With PET-OMat-S (machine-learned potential), we obtain for lithium azide (LiN$_{3}$) in C2/m a unit cell volume (Z = 2) of 88.94 Å³ and a volume per atom of 11.12 Å³.

Calculations on In$_{2}$Al$_{2}$PAsSb$_{2}$ in Fmm2 with DFT-LDA yield a volume of the unit cell of 864.6 Å³ and a number of formula units Z of 4.

Calculations on Cu2AgInP2O8 in C2/m with MACE-MPA-0 (machine-learned potential) yield a unit cell volume (Z = 2) of 364.2 Å³.

With DFT (PBEsol), we obtain for Pb$_{4}$S$_{3}$Se in R$\bar{3}$m a unit cell volume (hexagonal axes) of 630.7 Å³ and a number of formula units Z of 3.